Calculated properties

crystal  functional  barrier height for holes going from CuAlTe2 to GaSb [eV]
chalcopyrite CuAlTe2(110)/cubic GaSb(110) junction  r²SCAN+rVV10  -0.36